DFT results

Crystal, Symmetry, Theory, Result
Nd₂Fe₁₂P₇, P6̄, DFT-PBE, unit-cell volume (21 atoms) 260.2 Å³
Ba₂₄YSc₂₃O₆₀, Pm, DFT-r2SCAN, conventional cell volume 1699 Å³; number of atoms in the cell 108
Cs6KPt, C2/c, DFT-r2SCAN, unit cell volume 2901 Å³; number of formula units Z 4; volume per atom 90.66 Å³
Nb₂Ir₃Pt₃, Fmmm, DFT-PBEsol, cell volume (Z = 4) 479.7 Å³; volume per atom 14.99 Å³